r2SCAN meta-GGA run on Pd4Cu3Sb2 (space group C2/m) finished: absorptive part of the interband relative permittivity at 0.5 eV = 89, absorptive part of the interband relative permittivity at 0.75 eV = 50, absorptive part of the interband relative permittivity at 1 eV = 32, absorptive part of the interband relative permittivity at 1.25 eV = 22, absorptive part of the interband relative permittivity at 1.5 eV = 15, absorptive part of the interband relative permittivity at 2 eV = 12
r2SCAN meta-GGA run on BiTeO4 (space group C2/c) finished: ratio of absorption cross-section to particle volume for a small sphere suspended in water at wavelengths of 400 to 700 nm = 5.0 μm²/μm³, ratio of absorption cross-section to particle volume for a small sphere suspended in water at wavelengths of 700 to 1350 nm = 16 μm²/μm³
r2SCAN+rVV10 run on K2NaCdBr5 (space group Cmc21, #36) finished: m*h,∥c = 3.1 m₀, hole effective mass along the a axis = 9.4 m₀, effective mass of holes in the b direction = 44 m₀
r2SCAN meta-GGA run on Tm2Cu2In (space group P4/mbm, #127) finished: maximum phonon energy = 24 meV
r2SCAN+rVV10 with HSE06 band edges run on Zn2PN3(100) (Cmc21)/hafnium oxide (210) (Pca21) heterojunction finished: VBO (Zn2PN3 relative to HfO2) = 1.65 eV, CBO (Zn2PN3 relative to HfO2) = -0.182 eV
r2SCAN+U run on NH5VSe2O7 (space group P21/m, #11) finished: average net Bader charge per N atom = -1.16 e, average net Bader charge per H atom = 0.54 e, average net Bader charge per V atom = 2.17 e, average net Bader charge per Se atom = 2.09 e, average net Bader charge per O atom = -1.12 e
r2SCAN+U run on SrCr2SnO6 (space group R3, #146), at a temperature of 300 K finished: lattice heat conductivity = 11 W/(m·K), κ_lat without phonon-isotope scattering = 11 W/(m·K), κph with boundary scattering for 100 nm grains = 5.1 W/(m·K), lattice thermal diffusivity = 4.1 mm²/s, volumetric heat capacity at constant volume = 2.74 MJ/(m³ K), heat-capacity-weighted relative anharmonic linewidth (% of phonon frequency) = 1.3
r2SCAN meta-GGA run on Li2Sn(OH)6 (space group P21/c, #14), (001) surface plane, H-terminated, with O beneath finished: theoretical Eg,surf = 4.71 eV
r2SCAN+rVV10 run on Li2ZrCl6 (space group R-3, #148) finished: CBM effective mass = 5.10 m₀
r2SCAN meta-GGA run on Sr3Al2MoO9 (space group P-3m1), at 300 K finished: phonon frequency at which cumulative κ_lat reaches 50% of the total = 98 1/cm, phonon frequency at which cumulative κ_lat reaches 90% of the total = 340 1/cm
r2SCAN meta-GGA run on LiCuF4 (space group I4/mcm, #140), (111) surface plane finished: E_surf = 0.3 J/m^2
r2SCAN meta-GGA run on Ca2Hg11Pb5 (space group P-62m) finished: magnetic moment per atom = 0.0 Bohr magnetons per atom
HSE06 hybrid DFT run on BaCa2(CO3)2F2 (space group Cmcm) finished: static εr = 9
r2SCAN meta-GGA run on YCu8Al4 (space group I4/mmm, #139) finished: wavelength of the reflectance dip = 450 nm, R_min at the reflectivity dip = 49 %
r2SCAN+rVV10 run on C28H32O4S2 (space group P-1, #2) finished: E above hull = 144 meV atom⁻¹, cohesive energy per atom = 4.84 eV per atom, mass per unit volume = 1.39 g/cm³
r2SCAN meta-GGA run on α-WSi2 finished: ΔHf = -0.3 eV per atom [experimental value: formation enthalpy -22.4 kcal/mol (298 K)]
r2SCAN meta-GGA run on BaFe2IrO6(O2) (space group P-1), (001) surface, ending in O over Ba finished: electron work function = 3.2 eV
r2SCAN meta-GGA run on Li2NiPdH6 (space group Fm-3m) finished: lightness (L*) = 84, CIELAB a* = -10, color parameter b* = -8, chroma (C*ab) = 13
r2SCAN meta-GGA run on Li8PuS6 (space group R-3, #148) finished: E above hull = 6 meV atom⁻¹, cohesive energy per atom = 3.81 eV per atom, mass per unit volume = 3.16 g/cm³, formation energy with SOC = -1.577 eV per atom
r2SCAN+rVV10 run on Na2Cu(C5O5)2·6H2O (space group P-1) finished: elastic stiffness constant C44 = 19.4 GPa, elastic stiffness constant C55 = 8.2 GPa, elastic stiffness constant C66 = 4.4 GPa, elastic stiffness constant C14 = 0.6 GPa, elastic stiffness constant C15 = -2.3 GPa, elastic stiffness constant C16 = 1.3 GPa
r2SCAN meta-GGA run on Sr3Al3Ge2SbO14 (space group P321, #150) finished: principal component of the electric field gradient at the strontium site = 5.14 ×10²¹ V/m², ηQ(Sr) = 0.06, magnitude of the Sr quadrupole coupling constant = 37.9 MHz, highest Sr NQR frequency = 6.32 MHz, principal component of the electric field gradient at the aluminum site = -2.29 ×10²¹ V/m², ηQ(Al) = 0.07
r2SCAN meta-GGA run on Sc6P2OS3 (space group C2/m, #12) finished: shear modulus G = 72.3 GPa, elastic modulus = 176 GPa, Poisson ratio (ν) = 0.22, mass per unit volume = 3.60 g/cm³, bulk modulus = 104 GPa, universal anisotropy index A^U = 0.29
r2SCAN meta-GGA run on CaRh2O4 (space group Fd-3m, #227) finished: E above hull = 67 meV atom⁻¹, cohesive energy per atom = 5.07 eV per atom, mass per unit volume = 5.90 g/cm³
r2SCAN+rVV10 run on TiMnTe4 (space group P-3m1), +1.5% shear strain between [11-20] and [0001] finished: lowest zone-centre optic mode frequency (negative when imaginary) = 20.20 1/cm